DFT (PBEsol) predicts that cubic antiperovskite Sr₃NSb has a conventional cell volume of 135.1 Å³ and a number of formula units Z of 1.

r2SCAN meta-GGA predicts that Ho5Pt4 (Pnma) has a conventional cell volume of 805.7 Å³, a number of formula units Z of 4 and a volume per atom of 22.38 Å³.

r2SCAN meta-GGA predicts that monoclinic Pd₂Ba₆O (C2/c) has a conventional cell volume (36 atoms) of 1620 Å³.

r2SCAN+D3(BJ) predicts that monoclinic Al₂InNAs₂ (Cm) has a conventional cell volume of 228.9 Å³, a number of atoms in the cell of 12 and a volume per atom of 19.08 Å³.

PET-OMAD-S (machine-learned potential) predicts that rhombohedral Al₅In₂ (R3̄m) has a conventional cell volume (hexagonal axes) of 399.9 Å³ and a number of formula units Z of 3.

PET-OMAD-S (machine-learned potential) predicts that cubic platinum diarsenide (Pa3̄) has a conventional cell volume of 215.0 Å³ and a number of formula units Z of 4.

r2SCAN meta-GGA gives GdNbO4 (C2/c) a conventional cell volume of 304.8 Å³ and a number of atoms in the cell of 24.

PET-OMat-S (machine-learned potential) predicts that tetragonal HgCdSe₂ (P4̄m2) has a conventional cell volume of 121.5 Å³ and a number of atoms in the cell of 4.

r2SCAN meta-GGA predicts that cubic NbSrO₃ (Pm3̄m) has a conventional cell volume (5 atoms) of 65.83 Å³ and a volume per atom of 13.17 Å³.

r2SCAN+rVV10 predicts that Ni4AlPSe4 (P3m1) has a conventional cell volume (10 atoms) of 165.2 Å³.

PBE+U predicts that monoclinic Cr₂La₂O₇ (Cc) has a conventional cell volume of 561.9 Å³ and a number of atoms in the cell of 44.

DFT (PBE) gives cubic rubidium hexafluoroniobate (Fm3̄m) a conventional cell volume (Z = 4) of 872.6 Å³ and a volume per atom of 27.27 Å³.

r2SCAN+rVV10 gives SrTa4S8 (P-1) a conventional cell volume (26 atoms) of 522.1 Å³ and a volume per atom of 20.08 Å³.

HSE06 hybrid DFT predicts that hexagonal TiMgO₂ (P6₃/mmc) has a conventional cell volume (8 atoms) of 74.00 Å³ and a volume per atom of 9.250 Å³.

DFT-LDA gives tetragonal Rh₂Zr₂AsP (P4̄m2) a conventional cell volume of 104.8 Å³ and a number of atoms in the cell of 6.

LDA+U gives hexagonal ZnMg₅O₆ (P6̄m2) a conventional cell volume (12 atoms) of 128.7 Å³ and a volume per atom of 10.73 Å³.